First-principles data

Crystal  Space group  System  Functional  Remark  Result
TaRu3  P-6m2  -  PBEsol + SOC  -  energy of the highest-frequency phonon mode 32 meV
Ag₅TeSe₄  P1̄  -  r2SCAN meta-GGA  -  average atomic basin volume of silver from Bader analysis 21.0 Å³; average atomic basin volume of tellurium from Bader analysis 25.1 Å³; average atomic basin volume of selenium from Bader analysis 26.8 Å³
antiperovskite Co₃AlC  -  -  r2SCAN meta-GGA  -  stiffness coefficient c11 440 GPa; stiffness coefficient c12 115 GPa; stiffness coefficient c44 101 GPa
TiMnCo2Ir2Ga2  P-4m2  -  r2SCAN meta-GGA  -  magnetization 0.57 T; P(EF) 46 %
Ge2Te3  R-3m  -  DFT-LDA  -  min. optical phonon freq. at Γ (imag. as negative) 60.99 1/cm
ThCo₂Sn₂  P4/nmm  -  PBEsol+DMFT at 600 K with a fixed double counting  -  smaller of the magnetic-ion shares of the valence and conduction band edge states in DMFT, taken as 0 when no gap exists or a wide band sets it 0.00 %
Rb₂Cr₂GeSe₆  C2/m  -  r2SCAN+rVV10  -  average volume per atom 26.1 Å³/atom
NdAu₃Al₇  R3̄c  -  r2SCAN meta-GGA  -  total DOS at the Fermi energy calculated with SOC 0.18 per eV per atom
Sr₃Sc₂Bi₄  C2/m  -  r2SCAN+rVV10  -  bulk/shear modulus ratio 1.93; longitudinal elastic wave velocity (vl) 2.76 km s⁻¹; transverse elastic wave velocity vt 1.53 km s⁻¹; average elastic wave velocity vm 1.70 km s⁻¹; ΘD 155 K; minimum lattice thermal conductivity 0.30 W/(m K)
ScCu₄  I4/m  -  r2SCAN meta-GGA  -  number of electrons in occupied 3d states per Sc atom 2.1; barycentre of the filled part of the Sc 3d band referenced to the Fermi energy -2.44 eV; number of electrons in occupied 3d states per Cu atom 9.7; barycentre of the filled part of the Cu 3d band referenced to the Fermi energy -3.21 eV
TaRuSb  F4̄3m  -  PBEsol+DMFT  -  highest long-lived on-site d-electron moment in the paramagnetic (PM) phase 0.066 μ_B; largest unscreened (instantaneous) d-shell local moment 1.439 μ_B
EuYSi₄N₇  P6₃mc  -  r2SCAN meta-GGA  -  elastic shear modulus 109 GPa; Young's modulus (Y) 274 GPa; Poisson coefficient 0.25; calculated density 4.89 g/cm3; hydrostatic bulk modulus 185 GPa; AU 0.00
YSnVS5  P21/m  -  r2SCAN+rVV10  -  average volume per atom 21.4 Å³/atom
P2Te4O13  P21/c  -  r2SCAN+rVV10  -  bandgap pressure coefficient αP 60.8 meV/GPa; theoretical hydrostatic deformation potential of the gap (dE_g/dlnV) -3.06 eV; theoretical rate of change of the minimum vertical gap with the natural logarithm of volume -3.06 eV; hydrostatic bulk modulus 50.3 GPa
CaAgSb  Pnma  interstitial H  DD-RSH-CAM  -  acceptor level (0/-1) above Ev 0.00 eV; acceptor level (0/-1) below Ec 0.42 eV
LuCu2O4  C2/c  at 600 K  r2SCAN meta-GGA  -  force from third-order IFCs as % of that from second-order IFCs at classical thermal displacements 22; percent of heat-carrying phonon scattering due to four-phonon processes 6; percentage of lattice thermal conductivity from wave-like tunnelling 7
Ca₂CuScO₃Se  P4/nmm  -  r2SCAN meta-GGA  -  number of electrons in occupied 3d states per Cu atom 9.8; VBM-referenced center of mass of the occupied Cu 3d partial DOS -2.04 eV; number of electrons in occupied 3d states per Sc atom 1.4; VBM-referenced center of mass of the occupied Sc 3d partial DOS -4.38 eV; number of electrons in occupied 2p states per O atom 5.2; VBM-referenced center of mass of the occupied O 2p partial DOS -3.77 eV
CrPd₅Au₂  I4/mmm  -  r2SCAN meta-GGA  -  bulk modulus 170 GPa
CdZnTe₂  I4̄2d  -  r2SCAN+rVV10  -  bulk modulus 47 GPa
WMn₂Al₂Si₄  I4/mmm  -  r2SCAN meta-GGA  -  bulk modulus 191 GPa
Cs₂GeCl₄  Fmm2  -  r2SCAN+rVV10  -  self-trapped hole level depth 1.14 eV; EST (hole) 0.04 eV
Fe-P-W-Nb glass (23 at.% P, 11 at.% W and 7 at.% Nb, balance Fe)  -  -  r2SCAN meta-GGA  a learned potential made the glass  mass density (ρ) 8.721 g/cm3; mean coordination number 11.88; average bond distance 2.609 Å; formation energy E_f -0.110 eV/atom
TaCoNiPt  F4̄3m  -  DFT (PBEsol)  doubtful: the cell is unstable against strain in DFT  elastic stiffness constant C11 199.9 GPa; elastic stiffness constant C12 300.4 GPa; elastic stiffness constant C44 137.1 GPa
LaNiPdGe₂  P4/nmm  -  r2SCAN meta-GGA  -  g(EF) 0.56 per eV per atom